Computed values

| Compound | Space group | System | Theory | Remark | Result |
|---|---|---|---|---|---|
| MgZrN2 | R-3m | Al_Zr, in the growth that favours it most | r2SCAN with HSE06 band edges | - | defect formation energy ΔHD,q (q = +1, EF = EV) 3.09 eV; defect formation energy ΔHD,q (q = 0, EF = EV) 2.89 eV; defect formation energy ΔHD,q (q = -1, EF = EV) 2.90 eV |
| Y3ScO6 | Cmc21 | F_O, site 8b at 0.16 0.01 0.27, in the growth that favours it most | r2SCAN with HSE06 band edges | further charges may be stable | defect formation energy ΔHD,q (q = +1, EF = EV) -4.35 eV |
| Sn3TeSe8 | R-3m | Te_i, in the growth that favours it most | r2SCAN+rVV10 with HSE06 band edges | further charges may be stable | defect formation energy ΔHD,q (q = +4, EF = EV) 1.31 eV; defect formation energy ΔHD,q (q = +3, EF = EV) 1.23 eV |
| BaSiN2 | Cmce | P on Si's site, in the growth that favours it most | r2SCAN with HSE06 band edges | - | defect formation energy ΔHD,q (q = +1, EF = EV) -1.65 eV; defect formation energy ΔHD,q (q = -1, EF = EV) 4.93 eV |
| C12H16CaK2N12O16 | C2/m | N_O, site 8j at 0.2 0.15 0.68, in equilibrium with the phases into which the crystal would decompose | r2SCAN+rVV10 with HSE06 band edges | - | defect formation energy ΔHD,q (q = 0, EF = EV) 2.02 eV; defect formation energy ΔHD,q (q = -1, EF = EV) 4.33 eV |
| Y2ZnO4 | C2/m | Zr on Y's site, site 4i at 0.11 0 0.45, in the growth that favours it most | r2SCAN with HSE06 band edges | - | defect formation energy ΔHD,q (q = +1, EF = EV) -2.73 eV |
| CuAuGa2O4 | P-6m2 | V_Cu, in the growth that favours it most | r2SCAN with HSE06 band edges | - | defect formation energy ΔHD,q (q = 0, EF = EV) 0.91 eV; defect formation energy ΔHD,q (q = -1, EF = EV) 0.97 eV |
| CaZrGeO5 | P-1 | Li_Ca, in the growth that favours it most | r2SCAN with HSE06 band edges | further charges may be stable | defect formation energy ΔHD,q (q = +2, EF = EV) 0.60 eV; defect formation energy ΔHD,q (q = +1, EF = EV) 1.30 eV; defect formation energy ΔHD,q (q = 0, EF = EV) 1.82 eV; defect formation energy ΔHD,q (q = -1, EF = EV) 3.27 eV |
| ScAl3C3 | P63/mmc | Al_C, site 4f at 1/3 2/3 0.09, in the growth that favours it most | r2SCAN with HSE06 band edges | further charges may be stable | defect formation energy ΔHD,q (q = +3, EF = EV) 3.46 eV; defect formation energy ΔHD,q (q = +2, EF = EV) 3.78 eV; defect formation energy ΔHD,q (q = +1, EF = EV) 4.14 eV; defect formation energy ΔHD,q (q = 0, EF = EV) 4.55 eV; defect formation energy ΔHD,q (q = -1, EF = EV) 5.27 eV |
| CaGeO3 perovskite | Pnma | Cl_O, site 4c at 0.49 0.25 0.57, in the growth that favours it most | r2SCAN with HSE06 band edges | further charges may be stable | defect formation energy ΔHD,q (q = 0, EF = EV) 4.50 eV |
| BaLa2O4 | Fd-3m | Cl_O, in the growth that favours it most | r2SCAN with HSE06 band edges | further charges may be stable | defect formation energy ΔHD,q (q = +1, EF = EV) -2.68 eV |
| RbPaS3 | Pm-3m | W_Pa, in the growth that favours it most | r2SCAN+rVV10 with HSE06 band edges | - | defect formation energy ΔHD,q (q = +1, EF = EV) 1.96 eV; defect formation energy ΔHD,q (q = 0, EF = EV) 2.73 eV; defect formation energy ΔHD,q (q = -1, EF = EV) 3.63 eV; defect formation energy ΔHD,q (q = -2, EF = EV) 4.75 eV |
| TiFeIrAl | F-43m | H_i, in the growth that favours it most | r2SCAN with HSE06 band edges | - | defect formation energy ΔHD,q (q = +1, EF = EV) 0.99 eV; defect formation energy ΔHD,q (q = 0, EF = EV) 2.61 eV |
| α-AgI3O8 | - | F_O, site 4c at 0.08 0.25 0.41, in equilibrium with the phases into which the crystal would decompose | r2SCAN with HSE06 band edges | - | defect formation energy ΔHD,q (q = +1, EF = EV) -0.92 eV; defect formation energy ΔHD,q (q = 0, EF = EV) 1.23 eV; defect formation energy ΔHD,q (q = -1, EF = EV) 2.90 eV |
| Sr2BiV3O11 | P-1 | H_i, in the growth that favours it most | r2SCAN with HSE06 band edges | - | defect formation energy ΔHD,q (q = +1, EF = EV) -1.61 eV; defect formation energy ΔHD,q (q = 0, EF = EV) 1.20 eV; defect formation energy ΔHD,q (q = -1, EF = EV) 5.03 eV; defect formation energy ΔHD,q (q = -2, EF = EV) 9.13 eV |
| antiperovskite Ca3SnO | Pm-3m | interstitial O, in the growth that favours it most | r2SCAN with HSE06 band edges | - | defect formation energy ΔHD,q (q = +1, EF = EV) 2.87 eV; defect formation energy ΔHD,q (q = 0, EF = EV) 2.24 eV; defect formation energy ΔHD,q (q = -1, EF = EV) 2.77 eV; defect formation energy ΔHD,q (q = -2, EF = EV) 3.69 eV |